Computed values

r2SCAN+rVV10 with HSE06 band edges predicts that a TiB2(10-11) (P6/mmm) contact on InGaAs2(100) (P-4m2) [zincblende (110)] (remark: this method failed a lab check: a barrier's change between two metals on one substrate) has an Ec − EF at the interface of -0.16 eV and an EF − Ev at the interface of 0.72 eV. r2SCAN with hybrid band edges predicts that SiGe3 with an a-Al0.8Si0.2O1.6 overlayer (remark: a learned potential made the glass; this method failed its lab check) has a ΔEc (barrier for electrons) of 2.854 eV and a ΔEv (barrier for holes) of 3.862 eV. r2SCAN+rVV10 with HSE06 band edges gives a ZrTe2(0001) (P-3m1) contact on SnF3(111) (Fm-3m) (remark: this method failed a lab check: a barrier's change between two metals on one substrate) an Ec − EF at the interface of 1.95 eV and an EF − Ev at the interface of 2.02 eV. r2SCAN+rVV10 with HSE06 band edges gives a NbSi2(10-11) (P6_222) contact on Rb2PtS2(011) (Immm) (remark: this method failed a lab check: a barrier's change between two metals on one substrate) an Ec − EF at the interface of 1.40 eV and an EF − Ev at the interface of 1.01 eV. r2SCAN+rVV10 with HSE06 band edges predicts that In(101) on SrO(001) (rock salt structure) has an Ec − EF at the interface of 1.87 eV. r2SCAN with HSE06 band edges gives TiGa3 on AlN(000-1) (remark: this method failed its lab check) an Ec − EF at the interface of 2.06 eV and an EF − Ev at the interface of 3.55 eV. r2SCAN with HSE06 band edges predicts that VH2/GaN(10-10) (remark: this method failed its lab check) has an Ec − EF at the interface of 0.85 eV and an EF − Ev at the interface of 2.30 eV. r2SCAN with hybrid band edges gives GaN with an a-Al2Sn2O7 overlayer (remark: a learned potential made the glass; this method failed a lab check: barrier for electrons) a ΔEc (barrier for electrons) of -0.0960 eV. r2SCAN with HSE06 band edges predicts that VIr on ZnO(0001) (remark: this method failed its lab check) has an Ec − EF at the interface of 0.23 eV and an EF − Ev at the interface of 2.27 eV. r2SCAN+rVV10 with HSE06 band edges predicts that Pnma Ni2Si(001) on C2/m Ga4GeO8(001) (remark: this method failed a lab check: a barrier's change between two metals on one substrate) has an Ec − EF at the interface of 0.932 eV and an EF − Ev at the interface of 3.32 eV. r2SCAN+rVV10 with HSE06 band edges gives a HoTe(100) (Fm-3m) contact on BaTiF6(11-20) (R-3m) (remark: this method failed a lab check: a barrier's change between two metals on one substrate; 4f levels left out) an Ec − EF at the interface of 0.535 eV and an EF − Ev at the interface of 6.10 eV.